DFT results

## RbPbIBr2 (P4/mbm)
r²SCAN+rVV10 results
field gradient Vzz (Rb): 2.24 ×10²¹ V/m²
field gradient's asymmetry (Rb): 0.80
quadrupole coupling size (Rb): 7.23 MHz
highest NQR line (Rb): 3.99 MHz
field gradient Vzz (Pb): -0.69 ×10²¹ V/m²
field gradient's asymmetry (Pb): 0.00

## stannous oxalate (C2/c), -1% biaxial strain parallel to (001)
vdW-DF-cx results
remark: doubtful
hole mass (harmonic mean over directions): 1.366 m_e

## Ir5InAl4 (P4/mmm)
DFT (PBEsol) results
volume: 14.0 Å³/atom

## MgPd2As (Pnma), (001) surface, 5.6 Å film
HSEsol results
work function: 4.62 eV

## Ac3Al2MoO9 (P-3m1)
r²SCAN+U results
distance to the next valence band of its spin: 0.14 eV

## P-4m2 AlInAs2(100) [zincblende (110)] on I-42d AgInS2(110), fit 2
r²SCAN+rVV10 results
remark: not checked against measurements
valence offset (film less substrate): 0.67 eV
conduction offset (film less substrate): 1.01 eV

## LuYO₂(O₂) (Cm)
DFT (r2SCAN) results
remark: signs depend on the cell's orientation
Pockels coefficient (r51): 0.09 pm/V
Pockels coefficient (r62): 0.07 pm/V
Pockels coefficient (r31): 0.03 pm/V
Pockels coefficient (r23): 0.02 pm/V

## Sr₃AsP₂ (P-62m)
r²SCAN+rVV10 shifted to the HSE06 gap results
computed onset above band gap: 0.85 eV
onset of direct absorption at 10 per μm: 2.34 eV
direct absorption at 589 nm: 1.8 per μm
efficiency of an ideal solar cell 0.5 μm thick by direct absorption: 11.4 %

## MnNiPtCu (F-43m)
r²SCAN + spin-orbit coupling results
orbital moments (spins along a, Mn): 0.015 μB
orbital moments (spins along a, Ni): 0.024 μB
orbital moments (spins along a, Pt): 0.027 μB
orbital moments (spins along a, Cu): 0.006 μB

## bcc Mo(110) on orthorhombic PdF₄(010)
r²SCAN+rVV10 results
shortest distance across: 2.04 Å

## Fr₂TlBiI₆ (Fm-3m)
r²SCAN+rVV10 results
nearest neighbours (Bi–I): 3.05 Å
nearest neighbours (Tl–I): 3.23 Å
nearest neighbours (Fr–I): 4.44 Å

## tetragonal Ti₅Si₄(001) on tetragonal Sr₃SiO₅(101)
r²SCAN+rVV10 results
shortest distance across: 1.82 Å
interface dipole: 1.42 eV

## Be₂GeTiP₄ (I-4)
hybrid DFT (HSE06) results
density: 3.027 g/cm³
mean distance to the nearest neighbour: 2.229 Å
lattice constant a: 5.219 Å
lattice constant c: 10.57 Å
mean distance from the Ti site to its 4 nearest neighbours: 2.385 Å

## MgZnTeSe (R3m)
r²SCAN+rVV10 results
formation energy: -0.97 eV/atom

## copper silver sulfide (Pnma), Co-for-Cu substitution (Co(Cu)), growth conditions giving the lowest defect formation energy
r²SCAN with HSE06 band edges results
formation energy with Fermi level at valence band top (charge +1): 0.76 eV
formation energy with Fermi level at valence band top (charge 0): 1.18 eV
formation energy with Fermi level at valence band top (charge -1): 2.54 eV
formation energy with Fermi level at valence band top (charge -2): 4.49 eV

## HgZn3(CO3)4 (R32)
DFT (r2SCAN) results
energy above hull: 14 meV/atom
cohesive energy: 4.89 eV/atom
density: 5.17 g/cm³
formation energy with spin-orbit coupling: -1.419 eV/atom

## MnFe₈Pt₃Pd₄ (P4mm)
MACE-MPA-0 (machine-learned potential) results
volume: 13.7 Å³/atom

## Ba3SnP3 (P21/c)
r²SCAN+rVV10 results
volume: 31.4 Å³/atom

## Sm₇VO₄Se₈ (Pbam)
hybrid DFT (HSE06) results
remark: 4f levels left out
computed band gap: 2.30 eV

## ScMgIr4Ga2 (P4/mmm)
DFT (r2SCAN) results
electrons per atom (filled shells, Ga 4p): 2.4
band centre from the Fermi level (filled shells, Ga 4p): -4.16 eV

## HfZrTiPd₄P₄ (Pm)
DFT (r2SCAN) results
nearest neighbours (Pd–P): 2.38 Å
nearest neighbours (Ti–P): 2.45 Å
nearest neighbours (Hf–P): 2.64 Å
nearest neighbours (Zr–P): 2.68 Å

## Sr(OH)Br·4H₂O (P-1)
r²SCAN+rVV10 results
mean Bader basin volume (Sr): 16.5 Å³
mean Bader basin volume (O): 16.4 Å³
mean Bader basin volume (H): 2.1 Å³
mean Bader basin volume (Br): 40.4 Å³

## Na₂SiS₃ (Cmc2₁)
MACE-MPA-0 (machine-learned potential) results
lowest optical phonon at the zone centre (negative if imaginary): 65.13 cm⁻¹

## Nb2W3Mo2 (R-3m)
PBEsol + spin-orbit coupling results
electron phonon coupling lambda: 0.23
three lowest branches share of lambda: 17 %
superconducting temperature: 0.00 K
superconducting temperature anisotropic: 0.00 K
Sommerfeld coefficient with phonon enhancement: 9.1 mJ/(K² mol of formula units)
states of both spins at Fermi level: 0.45 per eV per atom